Simulation summary

Calculations on tetragonal MoY2O6 in I4_1/acd, No. 142 (T/K = 300) with r2SCAN yield a lattice thermal conductivity of 2.5 W/(m K), an isotopically pure lattice thermal conductivity of 2.5 W/(m K), a lattice thermal conductivity in 100 nm grains of 2.4 W/(m K), a lattice thermal diffusivity of 1.0 mm²/s, an isochoric heat capacity of 2.45 MJ/(m³ K) and a heat capacity weighted anharmonic linewidth percent of frequency of 4.2.
Calculations on triclinic MoHf2O6 in P-1, No. 2 (T/K = 300) with r2SCAN+U yield a lattice thermal conductivity of 19 W/(m K), an isotopically pure lattice thermal conductivity of 20 W/(m K), a lattice thermal conductivity in 100 nm grains of 11 W/(m K), a lattice thermal diffusivity of 7.0 mm²/s, an isochoric heat capacity of 2.79 MJ/(m³ K) and a heat capacity weighted anharmonic linewidth percent of frequency of 1.3.
With r2SCAN, we obtain for orthorhombic PtNa2O3 in Fddd, No. 70 (T/K = 300) a lattice thermal conductivity (a) of 11 W/(m K), a lattice thermal conductivity (b) of 12 W/(m K) and a lattice thermal conductivity (c) of 11 W/(m K).
With r2SCAN, we obtain for monoclinic YNaO2 in C2/c, No. 15 (T/K = 300) a lattice thermal conductivity (a) of 5.8 W/(m K), a lattice thermal conductivity (b) of 5.2 W/(m K) and a lattice thermal conductivity (c) of 6.4 W/(m K).
With r2SCAN, we obtain for tetragonal ordered AgIn0.5Ga0.5S2 in I-4, No. 82 (T/K = 300) a lattice thermal conductivity of 0.81 W/(m K), an isotopically pure lattice thermal conductivity of 0.82 W/(m K), a lattice thermal conductivity in 100 nm grains of 0.65 W/(m K), a lattice thermal diffusivity of 0.49 mm²/s, an isochoric heat capacity of 1.65 MJ/(m³ K) and a heat capacity weighted anharmonic linewidth percent of frequency of 3.5.
With r2SCAN, we obtain for SmBi2O4I in P4/mmm (at 300 K) a lattice thermal conductivity of 5.6 W/(m K), an isotopically pure lattice thermal conductivity of 5.7 W/(m K), a lattice thermal conductivity in 100 nm grains of 4.3 W/(m K), a lattice thermal diffusivity of 3.0 mm²/s, an isochoric heat capacity of 1.90 MJ/(m³ K) and a heat capacity weighted anharmonic linewidth percent of frequency of 3.1.
With r2SCAN, we obtain for monoclinic PrSbO4 in P2_1/c, No. 14 (T/K = 300) a lattice thermal conductivity of 3.8 W/(m K), an isotopically pure lattice thermal conductivity of 3.8 W/(m K), a lattice thermal conductivity in 100 nm grains of 2.7 W/(m K), a lattice thermal diffusivity of 1.6 mm²/s, an isochoric heat capacity of 2.35 MJ/(m³ K) and a heat capacity weighted anharmonic linewidth percent of frequency of 2.3.
With r2SCAN, we obtain for monoclinic YSeO3F in P2_1/c, No. 14 (T/K = 300) a lattice thermal conductivity (a) of 3.4 W/(m K), a lattice thermal conductivity (b) of 2.8 W/(m K) and a lattice thermal conductivity (c) of 2.7 W/(m K).
Calculations on trigonal Mg2CaAsP in P3m1, No. 156 (T/K = 600) with r2SCAN yield a lattice thermal conductivity (a) of 3.1 W/(m K), a lattice thermal conductivity (b) of 3.1 W/(m K) and a lattice thermal conductivity (c) of 2.2 W/(m K).
Calculations on YVO4 in I41/amd (at 300 K) with r2SCAN yield a lattice thermal conductivity of 9.2 W/(m K), an isotopically pure lattice thermal conductivity of 9.3 W/(m K), a lattice thermal conductivity in 100 nm grains of 6.7 W/(m K), a lattice thermal diffusivity of 4.0 mm²/s, an isochoric heat capacity of 2.31 MJ/(m³ K) and a heat capacity weighted anharmonic linewidth percent of frequency of 1.9. Measurements on YVO4 (I41/amd) find a thermal conductivity of 7 W/(m K) (single crystal, along a, undoped, approximate literature average).
With r2SCAN, we obtain for monoclinic MoCu2O5 in C2/m, No. 12 (T/K = 300) a lattice thermal conductivity (a) of 2.2 W/(m K), a lattice thermal conductivity (b) of 1.3 W/(m K) and a lattice thermal conductivity (c) of 1.3 W/(m K).
With r2SCAN, we obtain for LaOBr in P4/nmm (at 600 K) a lattice thermal conductivity (a) of 3.2 W/(m K), a lattice thermal conductivity (b) of 3.2 W/(m K) and a lattice thermal conductivity (c) of 0.93 W/(m K).
With r2SCAN+rVV10, we obtain for BaMgS2 in Pmmn (at 600 K) a lattice thermal conductivity of 1.9 W/(m K), an isotopically pure lattice thermal conductivity of 1.9 W/(m K), a lattice thermal conductivity in 100 nm grains of 1.4 W/(m K), a lattice thermal diffusivity of 1.2 mm²/s, an isochoric heat capacity of 1.61 MJ/(m³ K) and a heat capacity weighted anharmonic linewidth percent of frequency of 5.5.
With r2SCAN+rVV10, we obtain for Al2SbAs in I-42d (at 300 K) a lattice thermal conductivity of 42 W/(m K), an isotopically pure lattice thermal conductivity of 42 W/(m K), a lattice thermal conductivity in 100 nm grains of 12 W/(m K), a lattice thermal diffusivity of 29 mm²/s, an isochoric heat capacity of 1.44 MJ/(m³ K) and a heat capacity weighted anharmonic linewidth percent of frequency of 0.24.
Calculations on tetragonal BeCu2GeTe4 in I-4, No. 82 (T/K = 300) with r2SCAN+rVV10 yield a lattice thermal conductivity (a) of 13 W/(m K), a lattice thermal conductivity (b) of 13 W/(m K) and a lattice thermal conductivity (c) of 12 W/(m K).
With r2SCAN+rVV10, we obtain for chalcopyrite MgSnAs2 in I-42d (at 300 K) a lattice thermal conductivity (a) of 13 W/(m K), a lattice thermal conductivity (b) of 13 W/(m K) and a lattice thermal conductivity (c) of 13 W/(m K).